Calculated properties

crystal  space group  functional  remark  total magnetic moment per formula unit [μB]
Mn3FeAl4  P4/mmm  LDA (VWN)  -  5.95
Pb3Ni2O5  Cmmm  DFT-r2SCAN  another spin order may be lower  0.64
Cs2CoTeO6  P-3m1  r²SCAN+U  the magnetic order is undecided  1.0
GeAsTe  P3m1  DFT-r2SCAN  -  0.00
K2LiMgMnO4  Fddd  r²SCAN+U  -  0.00
B1 yttrium monoantimonide  -  r²SCAN+rVV10  -  0.00
ZrNb2O5  C2/m  DFT-r2SCAN  -  0.00
NaCeP2Se6  P21/c  DFT-PBE  -  0.5
CaZrNi10  P6/mmm  DFT-PBE  another spin order may be lower  2.91
Cu4AlGaO7  P63/mmc  DFT-PBEsol  another spin order may be lower  2.45
strontium dioxide  I4/mmm  r²SCAN+U  -  0.00
Cd2GeI6  R-3m  r²SCAN+rVV10  -  0.00
lithium cobalt arsenate  Pnma  r²SCAN+U  -  0.00
Li2VSe2  Fmm2  DFT-PBE  another spin order may be lower  2.97
Gd2CO  I41/amd  DFT-r2SCAN  -  14.0
Fe2PtNi4  Cm  DFT-HSE06  another spin order may be lower  10.45
IrSn4  Ccce  DFT-r2SCAN  -  0.00
TiPdAu2  Pmmn  DFT-r2SCAN  -  0.00
Y5Si2Sb2  Cmce  DFT-r2SCAN  -  0.00
Mn3PO7  R3m  DFT-r2SCAN  another spin order may be lower  12.00
Ba2ZnSb2  Ibam  DFT-r2SCAN  -  0.00
Sc5TaC4  C2/m  r²SCAN+rVV10  -  0.00
Pb4MnS2Te3  C2/m  DFT-PBEsol  another spin order may be lower  5.0
IF5  P4  vdW-DF-cx  -  0.00